Calculated properties

With DFT (r2SCAN), we obtain for Ti2VPt [P4/mmm] (remark: With all its spins parallel, the crystal lies 43 meV per spin above this order in r2SCAN, which is far more than in the model. So its spins don't follow the model, and none of these values can be relied on) a mean local plus induced spin moment per V atom of 1.14 μ_B.
With HSE06 + spin-orbit coupling, we obtain for PtSnS [Pca21] an intrinsic σ/τ at 600 K of 0.00038 ×10¹⁸ per Ω m s and an intrinsic σ/τ at 900 K of 0.022 ×10¹⁸ per Ω m s.
Calculations on Er replacing Al in Al2CS [I-42d] (in the growth that favours it most) with r2SCAN with HSE06 band edges yield a charge-state +2 formation energy (EF at the VB maximum) of 1.64 eV, a charge-state +1 formation energy (EF at the VB maximum) of 1.83 eV and a charge-state 0 formation energy (EF at the VB maximum) of 2.71 eV.
Calculations on ScOF [F-43m] with PET-OMat-S (machine-learned potential) yield a lowest zone-center optical phonon frequency (negative if imaginary) of 243.2 1/cm.
Calculations on Au8In2Bi [P-1] with DFT (r2SCAN) yield an ε′(633 nm) of -18 and an imaginary part of the relative permittivity at 633 nm of 19.
Calculations on the (001) surface plane of NiGe2 [Cmce] (half a plane of Ge termination above Ge) with DFT (r2SCAN) yield an E_surf of 0.94 J m⁻².
Calculations on La6CoPd2 [P21/c] with DFT (r2SCAN) yield a ρλ figure of merit along the worst transport axis of 40.5 ×10⁻¹⁶ Ω m² and a charge-current spin polarization Pj of 0.0 %.
With r2SCAN with HSE06 band edges, we obtain for interstitial Li in SrSeO3 [P21/m] (remark: further charges may be stable) a ZPL energy for hole capture by the 0 charge state of 3.95 eV, a lattice relaxation energy for hole capture by the 0 charge state of 1.52 eV, an average vibrational quantum for hole capture by a center of charge 0 of 57 meV, a lower-bound Huang-Rhys factor for capture of a hole by the defect with charge 0 of 26.9, a ΔEb (classical, nonradiative hole capture, q = 0) of 0.97 eV and an emission maximum assuming radiative hole capture by a center of charge 0 of 2.43 eV.
Calculations on Pd5Ag2Au2 [P-1] with DFT (r2SCAN) yield an interband ε2 at 3 eV of 11 and an interband ε2 at 5 eV of 5.0.
With DFT (r2SCAN), we obtain for PdAg4Au3 [C2/m] a R at λ = 450 nm of 53 %, a R at λ = 550 nm of 64 %, a R at λ = 633 nm of 72 % and a R at λ = 650 nm of 74 %.
Calculations on parkerite (Ni3Bi2S2) with DFT (r2SCAN) yield a per-atom electron population of the occupied S(3p) states of 4.6 and a mean energy of the filled sulfur 3p states measured from the Fermi level of -4.59 eV.
With DFT (r2SCAN), we obtain for SrNiAgGe [P4/nmm] a modulus of rigidity of 15.9 GPa, an elastic modulus (E) of 43.1 GPa, a Poisson ratio of 0.36, a crystal density of 6.20 g/cm^3, a bulk modulus B of 50.4 GPa and an A^U of 1.3.
With r2SCAN+rVV10, we obtain for Rb4La3CeSe8 [R-3m] a one-dimensional r.m.s. amplitude of vibration of rubidium atoms at 0 K of 0.052 Å, a one-dimensional r.m.s. amplitude of vibration of lanthanum atoms at 0 K of 0.037 Å, a one-dimensional r.m.s. amplitude of vibration of cerium atoms at 0 K of 0.037 Å and a one-dimensional r.m.s. amplitude of vibration of selenium atoms at 0 K of 0.045 Å.
Calculations on B on Be's site next to a vacancy of O in wurtzite BeO [P63mc] with hybrid DFT (HSE06) (remark: B_Be–v_O(-3) can rearrange into a lower defect; B_Be–v_O can rearrange into a lower defect) yield an association energy for B(Be) (q = -3) + V(O) (q = 0) -> (B(Be)-V(O)) (q = -3) (energy released on pairing) of 2.28 eV.
With r2SCAN+D3(BJ), we obtain for Hf3ZrS3Se5 [Cm] a computed smallest direct gap of 0.873 eV.
Calculations on ZrNb2Ru3 [P4/mmm] with DFT (r2SCAN) yield a per-atom electron population of the occupied Zr(4d) states of 2.9, a mean energy of the filled zirconium 4d states measured from the Fermi level of -3.20 eV, a per-atom electron population of the occupied Nb(4d) states of 4.0, a mean energy of the filled niobium 4d states measured from the Fermi level of -3.49 eV, a per-atom electron population of the occupied Ru(4d) states of 7.3 and a mean energy of the filled ruthenium 4d states measured from the Fermi level of -3.35 eV.
With r2SCAN+U, we obtain for NaPuWO4(SeO4) [I-4] an electric field gradient Vzz at Se of 2.35 ×10²¹ V/m² and an EFG asymmetry parameter η at the Se site of 0.14.
With PET-MAD-S 1.6 (machine-learned potential), we obtain for TaMoCN [P3m1] (P3m1 order with 6% unlike pairs) a formation energy of -0.55 eV per atom.
With optB86b-vdW, we obtain for a neutral Hf-on-Zr antisite in ordered Hf0.5Zr0.5Ni2 [F-43m] (24-atom cell) an electronic DOS in a window of about ±0.4 eV centered on the Fermi energy of 0.903 states/eV per atom.
Calculations on NaLaCo4P4 [P4/mmm] with DFT (r2SCAN) yield a mean imaginary part of the interband dielectric function from 800 to 2500 nm of 27.
Calculations on tetragonal Rb2TeBr6 with r2SCAN and r2SCAN+rVV10 yield an εs of 7.8.
Calculations on Ga substituting for Au (site 3 of 3) in Au5Ag [P-6m2] (2.22% Ga) with DFT (PBEsol) yield an electronic DOS in a window of about ±0.4 eV centered on the Fermi energy of 0.290 states/eV per atom.
With r2SCAN+rVV10, we obtain for ScNbO4 (010) with a Mo3Te4 (10-11) overlayer a minimum interfacial distance of 2.36 Å and an interface dipole of 0.292 eV.
With DFT (r2SCAN), we obtain for Co3Ni2Ir2 [C2/m] a density of electronic states at εF of 0.74 per eV per atom.